r²SCAN gives Cr4N (space group I41md) a formation energy of -0.17 eV per atom.

r²SCAN gives NbIr5Al4 (space group P4/mmm) a plasma frequency of 5.27 eV, a rms Fermi velocity of 9.00 ×10⁵ m/s, a resistivity times mean free path of 16.7 ×10⁻¹⁶ Ω m², a lowest plasma frequency of 4.85 eV, a highest plasma frequency of 5.47 eV and a resistivity times mean free path along best axis of 15.0 ×10⁻¹⁶ Ω m².

r2SCAN+rVV10 gives monoclinic Br₄CeLa (space group P2/m) a magnetisation of 0.11 T and a spin polarisation at Fermi level of 25 %.

r²SCAN gives MgAl2 (space group I41/amd) a unscreened plasma energy of free electrons of 8.90 eV, a least unscreened plasma energy over polarisations of 8.49 eV, a lowest plasmon of 14.41 eV, a plasmonic quality −ε1/ε2 at 633 nm of 1.4, a sunlight absorbed by an opaque piece of 13 % and a daylight through a 10 nm film of 10 %.

r2SCAN+rVV10 gives ZnO-doped SnO₂ glass (21 mol% ZnO) (remark: a learned potential made the glass) a Cahill-Pohl minimum thermal conductivity at 300 K of 0.96 W/(m K), a Cahill-Pohl minimum thermal conductivity at high temperature of 1.1 W/(m K), a longitudinal speed of sound of 5.23 km/s and a transverse speed of sound of 2.69 km/s.

r²SCAN predicts that orthorhombic MgO₄SnZn (space group Imma) (at 600 K) has a median free path (heat carriers) of 55 nm, a median speed (heat carriers) of 3.5 km/s and a median lifetime (heat carriers) of 15 ps.

r2SCAN+rVV10 gives Ti2I5Br (space group Cm) a volume of 35.1 Å³ per atom.

r2SCAN+SOC predicts that tetragonal AsCrMn (space group P4/nmm) has a magnetic anisotropy constant of 0.80 MJ/m³ and a magnetic anisotropy energy of 0.12 meV per magnetic atom.

r2SCAN with HSE06 band edges gives H in an interstitial position in olivine-type GeMg₂S₄ a zero phonon line (hole capture at charge -1) of 2.06 eV and a classical barrier to nonradiative capture (hole capture at charge -1) of 0.06 eV.

r²SCAN predicts that Zn2TaN3 (space group Cmc21) has a lattice thermal conductivity along a at 300 K by the Boltzmann equation in r2SCAN of 21.45 W/(m K), a lattice thermal conductivity along b at 300 K by the Boltzmann equation in r2SCAN of 21.96 W/(m K), a lattice thermal conductivity along c at 300 K by the Boltzmann equation in r2SCAN of 25.06 W/(m K), a free path beyond which half of the heat is carried at 300 K by the Boltzmann equation in r2SCAN of 122.6 nm, a mean lattice thermal conductivity with one isotope of each element at 300 K by the Boltzmann equation in r2SCAN of 23.86 W/(m K) and a share of the heat-carrying phonons' scattering that is by four-phonon collisions at 300 K by the Boltzmann equation in r2SCAN of 7.1 %.

r2SCAN+rVV10 predicts that SiO₂-Al₂O₃-CaO glass (molar ratio 64.7:19.8:15.6) (remark: a learned potential made the glass; the cells have voids) has a Cahill-Pohl minimum thermal conductivity at 300 K of 1.1 W/(m K), a Cahill-Pohl minimum thermal conductivity at high temperature of 1.2 W/(m K), a longitudinal speed of sound of 5.88 km/s and a transverse speed of sound of 3.48 km/s.

r²SCAN gives Cu2Au3Zn (space group Cmmm) a states at the Fermi level of 0.29 per eV per atom.

HSE06 predicts that cubic BiFeO₆RaSr (space group F-43m) has a computed least direct gap of 1.15 eV and a computed band gap with spin-orbit coupling of 1.18 eV.

r²SCAN predicts that monoclinic Cu₆GaZn₃ (space group P2₁/m) has a volume of 12.3 Å³ per atom.

HSE06 gives PtIrI6Br (space group P312) a computed band gap of 1.00 eV.

SevenNet-0 (machine-learned potential) gives Ca2ScAsO6 (space group Fm-3m) (remark: without LO-TO splitting) a highest zone-center phonon of 850 cm⁻¹.

r²SCAN gives monoclinic Au₄Cu₂Y₃ (space group C2/m) a nearest neighbours (Cu–Au) of 2.53 Å and a nearest neighbours (Y–Au) of 3.06 Å.

r2SCAN+U predicts that Li4SrCu3F12 (space group Im-3) has an energy above hull of 0.0 meV/atom and a density of 4.37 g/cm³.

HSE06 predicts that triclinic Bi₂₅O₃₉Tl (space group P1) has a computed band gap with spin-orbit coupling of 3.02 eV.

r²SCAN predicts that ErNi2Si2 (space group I4/mmm) has a mean Bader charge (Er) of 1.66 e, a mean Bader charge (Ni) of -0.62 e and a mean Bader charge (Si) of -0.21 e.

r2SCAN with HSE06 band edges gives interstitial O in CaTa2O(P4O13)(P2O7) (space group C2/m) (in the growth that favours it most) a formation energy with Fermi level at valence band top (charge +2) of 0.47 eV, a formation energy with Fermi level at valence band top (charge +1) of 0.24 eV, a formation energy with Fermi level at valence band top (charge 0) of 2.02 eV and a formation energy with Fermi level at valence band top (charge -2) of 7.75 eV.

r2SCAN+rVV10 predicts that monoclinic CO₆PtSn (space group P2/m) has a formation energy of -1.27 eV per atom.

r2SCAN+U gives cubic NiO₈Zn₆ (space group Fm-3m) a formation energy of -1.46 eV per atom.

HSE06 gives orthorhombic Li₄N₂Ni (space group Immm) (remark: not the ground state) a formation energy of -0.40 eV per atom.